{"compound": "K2GaAlTe4", "space_group": "No. 82", "method": "r2SCAN+rVV10", "E_f [eV/atom]": -0.85}
{"compound": "PrNiZn", "space_group": "No. 189", "method": "DFT (r2SCAN)", "E_f [eV/atom]": -0.33}
{"compound": "CsKFe2Si2O8", "space_group": "No. 4", "method": "r2SCAN+U+rVV10", "E_f [eV/atom]": -2.42}
{"compound": "YPt2Au", "space_group": "No. 139", "method": "DFT (r2SCAN)", "E_f [eV/atom]": -0.91}
{"compound": "PuNi2Si2", "space_group": "No. 139", "method": "DFT (r2SCAN)", "E_f [eV/atom]": -0.74}
{"compound": "Ba2SrBr6", "space_group": "No. 189", "method": "LAK", "remark": "doubtful: it includes the strain energy of another functional's geometry", "E_f [eV/atom]": -2.66}
{"compound": "SrNi4B", "space_group": "No. 62", "method": "DFT (r2SCAN)", "E_f [eV/atom]": -0.17}
{"compound": "Ta4SeS", "space_group": "P4mm", "method": "optB88-vdW", "E_f [eV/atom]": -0.53}
{"compound": "Co6Ir2B", "space_group": "No. 84", "method": "DFT (r2SCAN)", "E_f [eV/atom]": 0.02}
{"compound": "Mg3HgTe4", "space_group": "No. 215", "method": "r2SCAN+rVV10", "E_f [eV/atom]": -0.80}
{"compound": "SrSbS2F", "space_group": "P4/nmm", "method": "HSE06+D3", "E_f [eV/atom]": -1.91}
{"compound": "Sr3GeN", "space_group": "No. 221", "method": "r2SCAN+rVV10", "E_f [eV/atom]": -0.69}
{"compound": "Cs3RbPd2Te2Se2", "space_group": "No. 1", "method": "DFT (r2SCAN)", "E_f [eV/atom]": -1.00}
{"compound": "lithium trihydrogen selenite", "space_group": "No. 7", "method": "r2SCAN0", "E_f [eV/atom]": -1.09, "lab value": "formation enthalpy = -1371.7 kJ/mol (single crystal, 298.15 K, solution calorimetry)"}
{"compound": "RbGdZnO3", "space_group": "No. 63", "method": "DFT (r2SCAN)", "E_f [eV/atom]": -2.39}
{"compound": "SrIrO3", "space_group": "Cmcm", "method": "DFT (r2SCAN)", "E_f [eV/atom]": -1.85}